GGA-PBEsol run on TiGe2O6 [C2, monoclinic] finished: enthalpy of formation = -2.08 eV per atom
r²SCAN run on Th2NiP2 [P63/mmc, hexagonal] finished: computed bandgap = 0.00 eV
r2SCAN+rVV10 run on CaIn2Te3I2 [P3m1] (remark: or more) finished: highest hole effective mass in any crystal direction = 50 mₑ
r2SCAN+rVV10 run on CdI2-type PdTe2 finished: enthalpy of formation = -0.35 eV per atom; vs observed: formation enthalpy -75.75 kJ/mol (298.15 K, solution calorimetry)
r²SCAN run on KCo2P2 [I4/mmm] finished: crystallographic density Dx = 4.15 g cm⁻³, E_compound − E_competing phases = -84 meV atom⁻¹, cohesive energy of the solid = 4.00 eV per atom, total DOS at the Fermi energy = 0.34 per eV per atom
r2SCAN+rVV10 run on Cs2PdAs2 [Cmcm, orthorhombic] finished: magnetization M = 0.00 μB/atom
r²SCAN run on TaOs [P4/mmm, tetragonal] finished: crystallographic density Dx = 19.27 g cm⁻³, cohesive energy of the solid = 8.34 eV per atom, total DOS at the Fermi energy = 0.80 per eV per atom
r²SCAN run on YPaPt2 [Pmn21, orthorhombic] finished: crystallographic density Dx = 13.22 g cm⁻³, E_compound − E_competing phases = 45 meV atom⁻¹, cohesive energy of the solid = 6.63 eV per atom, total DOS at the Fermi energy = 1.12 per eV per atom
scattering in proportion to the density of states in r2SCAN with spin-orbit coupling run on cubic NiP2 [Pa-3], temperature: 300 finished: thermoelectric power of the undoped compound at 300 K, with relaxation time inversely proportional to the density of states = 99 μV K⁻¹
PBEsol, quasi-harmonic to first order run on L21 Ni2HfAl finished: mean linear thermal expansivity at 300 K calculated with the PBEsol functional = 10.8 ×10⁻⁶ K⁻¹, linear thermal expansivity α averaged from 300 K to 1000 K using the PBEsol functional = 11.4 ×10⁻⁶ K⁻¹, thermodynamic Gruneisen parameter γth from PBEsol at T = 300 K = 1.92
r²SCAN run on CaPt3Ge [P4mm] finished: magnetization M = 0.00 μB/atom
SevenNet-l3i5 (machine-learned potential) run on RbS3Cl [R3m, rhombohedral] finished: elastic tensor component C11 = -11.40 GPa, elastic tensor component C12 = 34.64 GPa, elastic tensor component C13 = 9.08 GPa, elastic tensor component C33 = 22.68 GPa, elastic tensor component C44 = -0.93 GPa